Calculated properties

AcCsSeS (space group R3m, #160) by r²SCAN+rVV10 => ΔE_hull 28 meV per atom, atomisation energy per atom 4.72 eV/atom, theoretical density 5.37 g/cm³, E_form (SOC) -2.118 eV/atom
amorphous Sn69Al19In12 oxide by r²SCAN with HSE06's shift (remark: a learned potential made the glass) => computed Tauc band gap 2.488 eV, refractive index n at λ = 633 nm 2.020
AcH(CN2) (space group P21/m) by r²SCAN shifted to the HSE06 gap => direct absorption onset at α = 1 μm⁻¹ 4.65 eV, computed absorption edge offset above E_g 0.09 eV, direct absorption onset at α = 10 μm⁻¹ 5.14 eV, direct absorption coefficient at 589 nm 0.00 per μm, ideal solar cell efficiency for a 0.5 μm thick absorber with direct absorption only 0.0 %
EuFrCl₃ (space group P4/mbm, #127) by r²SCAN+rVV10 => electron effective mass in the ab plane 0.37 mₑ, m_e* along c 0.38 mₑ
P₃O₇ (space group Pnma, #62) by r²SCAN+rVV10 => computed E_gap 6.03 eV
HfLa₂CaO₆ (space group R-3, #148) by DD-r²SCANH => strong-absorption edge at α = 10 × 10⁴ cm⁻¹ 7.296 eV, spectral reflectance at 589 nm 10.13 %, n at 589 nm 1.934, k (589 nm) 0.000, n at 193 nm 2.321, k (193 nm) 0.000
Pd₅Ni₃ (space group P4/mmm, #123) by r2SCAN => ε′(633 nm) -16, ε_2 at 633 nm 18
LiYS2 (space group I41/amd) by LDA => formation energy per atom -2.02 eV/atom
LiIrPbH6 (space group F-43m) by r2SCAN => CBM effective mass 0.49 mₑ
Al₈CaSr₃ (space group R3m, #160) by r2SCAN => hyperbolic bandwidth 0.00 eV, mean ε2 over 800–2500 nm (interband only, no Drude term) 33
ZnCd₃Te₄ (space group P-43m, #215), Te_Zn by HSE06 => ZPL (e⁻ capture at q = +1) 1.29 eV, Franck–Condon shift for electron capture at charge +1 0.47 eV, ⟨ħω⟩ (e⁻ capture, initial q = +1) 15 meV, classical barrier height E_b for radiationless electron capture at defect charge +1 0.36 eV, PL band maximum ħω_max for radiative capture of a CBM electron in charge state +1 0.82 eV, emission linewidth at room temperature for electron capture by the +1 charge state 0.37 eV
double perovskite ReFeCa₂O₆ by r2SCAN => computed E_gap 0.00 eV; vs experiment: band gap 0.05 eV (monoclinic double perovskite, approximate, below 150 K, photoelectron spectroscopy)
PdRhMg₄La₂ (space group Amm2, #38) by r2SCAN => L* 81, CIE a* -2, CIELAB b* (+ yellow, − blue) 5, C* value in CIELAB color space 5
(010)-oriented FeB₄ surface (space group Pnnm, #58), Fe termination above B by r2SCAN => vacuum work function 3.82 eV
PdIrMg₂ (space group P4/mmm, #123) by r2SCAN => volume 15.2 A^3/atom
HfNb2MoC4 (space group C2/m), (010) surface, 6.3 Å film by optB88-vdW => vacuum work function 4.22 eV
Sr₄Sb₂N (space group I4/mmm, #139) by r²SCAN+rVV10 => d(log moment)/d(log volume) -4.14, modulus of hydrostatic compression 43.2 GPa
aluminate sodalite Al₆Ca₄O₁₂S, conduction-band electrons by HSE06 with spin–orbit coupling => peak τ-scaled power factor σS²/τ at room temperature 2.8 ×10¹⁰ W/(m K² s), peak τ-scaled power factor σS²/τ at 600 K 7.7 ×10¹⁰ W/(m K² s), peak τ-scaled power factor σS²/τ at 900 K 14 ×10¹⁰ W/(m K² s)
Al₅Co₂Y₃ (space group P4/mbm, #127) by r2SCAN (remark: The state that began with all its spins parallel has moments of quite other sizes, and lies 12 meV per spin above this order in r2SCAN, which is far less than in the model. So its spins don't follow the model, and none of these values can be relied on) => Neel temperature 108 K, magnetic transition temperature (MFA) 136 K, magnon energy bandwidth 242 meV
Nb5C4N (space group I4/m) by r2SCAN => formation energy per atom -0.75 eV/atom
CoAg₆F₁₂ (space group P-1, #2) by r²SCAN+U (remark: may be too low, without LO-TO splitting) => phonon cutoff frequency 497 cm^-1
Ni4Cu (space group I4/m) by r2SCAN => ρλ figure of merit along the worst transport axis 9.11 ×10⁻¹⁶ Ω m², degree of spin polarization of the current 75 %
(20-1)-oriented GeSi₂As₃ surface (space group C2/m, #12), As termination above 2 As, from the bulk band edges by r²SCAN+rVV10 => surface EA 4.10 eV
C3H9Li2NO7S (space group P-1), electrons by r²SCAN with spin–orbit coupling (remark: The electrons are so heavy that they may hop rather than move in bands, which the calculation assumes) => S (600 K, doping 1e+18 cm⁻³) -733 μV K⁻¹, S (600 K, doping 1e+19 cm⁻³) -535 μV K⁻¹, S (600 K, doping 1e+20 cm⁻³) -335 μV K⁻¹, S (600 K, doping 1e+21 cm⁻³) -126 μV K⁻¹